* HfTi3N2 in Amm2, No. 38, B interstitial: r²SCAN single-atom boron binding energy in the host -0.08 eV, ΔV_rel(B_i) 5.5 Å^3, net spin moment change of the simulation cell after inserting one boron atom 0.00 μB